Hg2Zn3Se4Te in Cm; Stillinger-Weber (force field); volume of the conventional unit cell 518.8 Å³; number of formula units Z 2
KCoF4 in R3m; HSE06 hybrid DFT; volume of the conventional unit cell (hexagonal axes, Z = 9) 766.8 Å³; volume per atom 14.20 Å³
AcAlO3 in Pm-3m; r2SCAN meta-GGA; volume of the conventional unit cell (Z = 1) 57.65 Å³
GaAl5PAs5 in Pm; DFT (PBE); volume of the conventional unit cell 277.2 Å³; number of formula units Z 1; volume per atom 23.10 Å³
ZnGeN2 in P3m1; DFT (PBEsol); volume of the conventional unit cell 46.01 Å³; number of atoms in the cell 4; volume per atom 11.50 Å³
Ni2Mo3O8 in P63mc; r2SCAN+U; volume of the conventional unit cell 284.2 Å³; number of formula units Z 2
cubic pyrochlore Cd2Nb2O7; WC; volume of the conventional unit cell (Z = 8) 1120 Å³; volume per atom 12.73 Å³
MgGaP2C2 in Pmm2; r2SCAN meta-GGA; volume of the conventional unit cell 102.4 Å³; number of atoms in the cell 6
CdPdF4 in I4/mcm; r2SCAN meta-GGA; volume of the conventional unit cell 313.9 Å³; number of atoms in the cell 24
ScPt5As in P4/mmm; r2SCAN meta-GGA; volume of the conventional unit cell (Z = 1) 113.5 Å³; volume per atom 16.21 Å³
t-PtBi2; r2SCAN meta-GGA; volume of the conventional unit cell (Z = 3) 241.3 Å³
rock-salt CdS; r2SCAN+rVV10; volume of the conventional unit cell 160.7 Å³; number of atoms in the cell 8; volume per atom 20.09 Å³